Computed values

FeIrO6Zn [P-31c, trigonal] by r²SCAN -> unit cell volume 184.9 Å³, number of atoms in the cell 18